Computed values

Calculations on P-31c Ti3O(0001) on P-3m1 La2O3(0001) with r2SCAN+rVV10 yield a shortest distance across of 2.03 Å and an interface dipole of 2.60 eV.
With r2SCAN+rVV10, we obtain for P41212 SiO2(100) on P-3m1 AgScSe2(10-10) a shortest distance across of 1.92 Å.
Calculations on FeS<sub>2</sub>(100) [Pa-3] covered by Co<sub>2</sub>FeSi(100) [Fm-3m] with r2SCAN+rVV10 yield a shortest distance across of 2.20 Å and an interface dipole of -0.37 eV.
Calculations on BaO<sub>2</sub>(001) [I4/mmm] covered by PaAs(100) [Fm-3m] with r2SCAN+rVV10 yield a shortest distance across of 1.85 Å and an interface dipole of -1.05 eV.
With r2SCAN+rVV10, we obtain for TeO<sub>2</sub>(101) [P4<sub>1</sub>2<sub>1</sub>2] covered by Pd(111) [Fm-3m] a shortest distance across of 2.16 Å and an interface dipole of 0.457 eV.
With r2SCAN+rVV10, we obtain for ZrO<sub>2</sub>(111) [Fm-3m] covered by Ta(110) [Im-3m] a shortest distance across of 2.08 Å and an interface dipole of 0.949 eV.
Calculations on AlP(100) [F-43m] covered by ZrO<sub>2</sub>(001) [P4<sub>2</sub>/nmc] with r2SCAN+rVV10 yield a shortest distance across of 1.77 Å and an interface dipole of -1.62 eV.
With r2SCAN+rVV10, we obtain for Fm-3m Ir2P(100) on Fdd2 Ba3P4(010) a shortest distance across of 2.27 Å and an interface dipole of 2.32 eV.
With r2SCAN+rVV10, we obtain for SmSF(001) [P4/nmm] covered by NbAs<sub>2</sub>(20-1) [C2/m] a shortest distance across of 2.45 Å and an interface dipole of -0.0804 eV.
With r2SCAN+rVV10, we obtain for AlGaAs<sub>2</sub>(001) [P-4m2] [zincblende (100)] covered by InP(100) [F-43m], fit 4 a shortest distance across of 2.37 Å.
Calculations on SiGe(110) [F-43m] covered by NbB(010) [Cmcm] with r2SCAN+rVV10 yield a shortest distance across of 2.25 Å and an interface dipole of -1.29 eV.
Calculations on Sb<sub>2</sub>S<sub>3</sub>(100) [Pnma] covered by ZrMo<sub>2</sub>(100) [Fd-3m] with r2SCAN+rVV10 yield a shortest distance across of 2.38 Å and an interface dipole of -1.50 eV.
Calculations on I41md TaP(001) on F-43m ZnS(100) with r2SCAN+rVV10 yield a shortest distance across of 2.37 Å.
With r2SCAN+rVV10, we obtain for F-43m InSb(100) on P-4m2 CdZnTe2(001) [zincblende (100)], fit 4 a shortest distance across of 2.59 Å.
With r2SCAN+rVV10, we obtain for LaLuO<sub>3</sub>(001) [Pnma] covered by Ag(100) [Fm-3m], fit 4 a shortest distance across of 2.26 Å and an interface dipole of 1.14 eV.
With r2SCAN+rVV10, we obtain for ZrSe<sub>3</sub>(001) [P2<sub>1</sub>/m] covered by Ti<sub>5</sub>Si<sub>3</sub>(10-11) [P6<sub>3</sub>/mcm] a shortest distance across of 2.41 Å and an interface dipole of -1.16 eV.
With r2SCAN+rVV10, we obtain for SrF<sub>2</sub>(111) [Fm-3m] covered by DyH<sub>2</sub>(111) [Fm-3m] a shortest distance across of 2.26 Å and an interface dipole of 1.11 eV.
With r2SCAN+rVV10, we obtain for P63mc MoN(11-20) on Pnna SnWO4(010) a shortest distance across of 2.05 Å and an interface dipole of 0.60 eV.
With r2SCAN+rVV10, we obtain for La<sub>2</sub>SiO<sub>5</sub>(010) [P2<sub>1</sub>/c] covered by MoSi<sub>2</sub>(001) [I4/mmm] a shortest distance across of 1.66 Å and an interface dipole of 1.86 eV.
With r2SCAN+rVV10, we obtain for ZnS(110) [F-43m] covered by Nb<sub>3</sub>Pt(110) [Pm-3n] a shortest distance across of 2.40 Å and an interface dipole of -0.766 eV.
Calculations on YSe(100) [Fm-3m] covered by TaAs(001) [I4<sub>1</sub>md] with r2SCAN+rVV10 yield a shortest distance across of 2.64 Å.
Calculations on Sr<sub>2</sub>TiO<sub>4</sub>(001) [I4/mmm] covered by V(100) [Im-3m] with r2SCAN+rVV10 yield a shortest distance across of 1.91 Å and an interface dipole of 2.48 eV.
With r2SCAN+rVV10, we obtain for I-42d SiO2(110) on I4/mmm Tb2O2Te(101) a shortest distance across of 1.62 Å.
With r2SCAN+rVV10, we obtain for GdTaO<sub>4</sub>(001) [P2/c] covered by HfMo<sub>2</sub>(100) [Fd-3m] a shortest distance across of 2.08 Å and an interface dipole of -0.43 eV.
Calculations on Ga<sub>2</sub>AsP(100) [P-4m2] [zincblende (110)] covered by TaB<sub>2</sub>(0001) [P6/mmm] with r2SCAN+rVV10 yield a shortest distance across of 2.49 Å and an interface dipole of 0.51 eV.
Calculations on Cu<sub>2</sub>ZnGeSe<sub>4</sub>(101) [I-42m] covered by Mo<sub>2</sub>C(010) [Pbcn] with r2SCAN+rVV10 yield a shortest distance across of 2.45 Å and an interface dipole of -0.58 eV.
With r2SCAN+rVV10, we obtain for Te(10-10) [P3<sub>1</sub>21] covered by TbTe(100) [Fm-3m] a shortest distance across of 2.99 Å and an interface dipole of -1.56 eV.
Calculations on BaHI(001) [P4/nmm] covered by Co<sub>2</sub>MnSi(111) [Fm-3m] with r2SCAN+rVV10 yield a shortest distance across of 2.64 Å.
With r2SCAN+rVV10, we obtain for P63/mmc AuSn(0001) on P63/mmc BN(0001) a shortest distance across of 3.05 Å and an interface dipole of 0.797 eV.
With r2SCAN+rVV10, we obtain for I-42d SiO2(100) on F-43m GaSb(110) a shortest distance across of 1.84 Å.
Calculations on Pm-3m HfRu(111) on R-3m Ca2AsI(0001) with r2SCAN+rVV10 yield a shortest distance across of 2.81 Å and an interface dipole of -0.0949 eV.
Calculations on WSe<sub>2</sub>(0001) [P6<sub>3</sub>/mmc] covered by Pt(111) [Fm-3m] with r2SCAN+rVV10 yield a shortest distance across of 2.61 Å and an interface dipole of 1.17 eV.